First-principles data

| crystal | space group | functional | result |
|---|---|---|---|
| TlIn4Cl2Br3 | C2/m | r2SCAN+rVV10 | unit-cell volume (20 atoms) 673.7 Å³; volume per atom 33.69 Å³ |
| orthorhombic ordered Sn$_{0.2}$Si$_{0.8}$C | Imm2 | GFN1-xTB (tight binding) | unit cell volume 232.2 Å³; number of atoms in the cell 20; volume per atom 11.61 Å³ |